Calculated properties

Pt3Cu2 [R-3m] was studied in MEAM (force field), where its cell volume V (hexagonal axes) equals 211.1 Å³, its number of formula units Z equals 3 and its volume per atom equals 14.07 Å³.
Within PBE, hexagonal Ni2Si is found to have a cell volume V (Z = 2) of 66.11 Å³.
Within HSE06+D3, SeS2 [P-3m1, no. 164] is found to have a volume of the conventional unit cell (3 atoms) of 59.46 Å³.
Within r²SCAN+rVV10, GdAg12Cd12Ga11Te36 [Cm, no. 8] is found to have a volume of the conventional unit cell (144 atoms) of 4585 Å³ and a volume per atom of 31.84 Å³.